First-principles data

- Zr2PtAuAl2 [P-6m2]: r2SCAN meta-GGA G 65.5 GPa, Young modulus 171 GPa, Poisson's coefficient ν 0.30, crystal density 9.67 g cm⁻³, bulk modulus 140 GPa, A^U 0.42
- Ru2CrAl [P4/mmm]: r2SCAN meta-GGA G 144 GPa, Young modulus 359 GPa, Poisson's coefficient ν 0.25, crystal density 8.91 g cm⁻³, bulk modulus 235 GPa, A^U 0.07
- BaPd4In6 [P-6m2]: r2SCAN meta-GGA G 33.0 GPa, Young modulus 87.7 GPa, Poisson's coefficient ν 0.33, crystal density 8.73 g cm⁻³, bulk modulus 85.8 GPa, A^U 0.06
- Sr2Cu4Al5 [Fmmm]: r2SCAN meta-GGA G 36.0 GPa, Young modulus 91.4 GPa, Poisson's coefficient ν 0.27, crystal density 4.48 g cm⁻³, bulk modulus 62.8 GPa, A^U 2.0
- La6Y5Sc [Immm]: r2SCAN meta-GGA G 19.9 GPa, Young modulus 49.4 GPa, Poisson's coefficient ν 0.24, crystal density 5.31 g cm⁻³, bulk modulus 32.1 GPa, A^U 2.3
- KCrF3 [P4/mmm]: r2SCAN+U G 27.4 GPa, Young modulus 72.6 GPa, Poisson's coefficient ν 0.33, crystal density 3.39 g cm⁻³, bulk modulus 66.3 GPa, A^U 0.84
- Bi5CuS8 [C2]: r2SCAN meta-GGA G 22.4 GPa, Young modulus 57.5 GPa, Poisson's coefficient ν 0.28, crystal density 6.54 g cm⁻³, bulk modulus 43.2 GPa, A^U 0.79
- C24H28Nd2O26 [P-1]: r2SCAN+rVV10 G 14.0 GPa, Young modulus 36.7 GPa, Poisson's coefficient ν 0.31, crystal density 2.24 g cm⁻³, bulk modulus 23.2 GPa, A^U 5.8
- Co2VAl [Fm-3m]: r2SCAN meta-GGA G 122 GPa, Young modulus 306 GPa, Poisson's coefficient ν 0.25, crystal density 6.95 g cm⁻³, bulk modulus 206 GPa, A^U 0.40
- Mg4Rh3Au [I4/mmm]: r2SCAN meta-GGA G 60 GPa, Young modulus 155 GPa
- Ba2ZnN2 [I4/mmm]: r2SCAN meta-GGA G 24.8 GPa, Young modulus 65.1 GPa, Poisson's coefficient ν 0.31, crystal density 5.43 g cm⁻³, bulk modulus 56.9 GPa, A^U 1.0
- tetragonal V5Si3: r2SCAN meta-GGA G 130 GPa, Young modulus 323 GPa [observed: shear modulus 101 GPa, Young's modulus 257 GPa (D8m)]
- Mn5Fe5Ga2 [C2/m]: r2SCAN meta-GGA G 55.4 GPa, Young modulus 144 GPa, Poisson's coefficient ν 0.30, crystal density 7.36 g cm⁻³, bulk modulus 117 GPa, A^U 2.8
- Sr2Ca(PO4)2 [R-3m]: r2SCAN meta-GGA G 51 GPa, Young modulus 131 GPa
- MgZn3(CO3)4 [R-3]: r2SCAN meta-GGA G 61.2 GPa, Young modulus 159 GPa, Poisson's coefficient ν 0.30, crystal density 4.10 g cm⁻³, bulk modulus 126 GPa, A^U 0.57
- Co3Pd5 [P4/mmm]: r2SCAN meta-GGA G 70 GPa, Young modulus 188 GPa